DFT results

Formula & Space group & System & Theory & Remark & Result \\
\hline
Ce$_3$Ga$_4$Cl & #140 & (101) slab, outermost layer Ga, subsurface CeGa & r2SCAN & - & WF 3.51 eV \\
C$_{12}$H$_{24}$Br$_2$CaN$_6$O$_7$ & #5 & - & r2SCAN+rVV10 & - & elastic tensor component C$_{46}$ -2.2 GPa \\
lautite (CuAsS) & - & conduction electrons & r2SCAN with spin–orbit coupling & The undoped crystal's own electrons and holes change the coefficient by 10 μV/K or more up to 10¹⁹ per cm³ at 300 K, up to 10²⁰ at 600 K and up to 10²⁰ at 900 K, and the second set's often at heavier doping and lower temperature too. Those values hang on the overlap, and on giving electrons and holes the same relaxation time. r2SCAN can close a real gap. HSE06 gives these bands a gap of 0.57 eV & maximum S²σ/τ at 300 K for abs(S) ≥ 100 μV/K 14 ×10¹⁰ W/(m K² s) \\
Hf3Se4 & C2/m & - & r2SCAN & - & Hf 5d orbital occupancy per atom 3.0; Se 4p orbital occupancy per atom 4.5; occupied Se 4p band center relative to the Fermi level -4.53 eV \\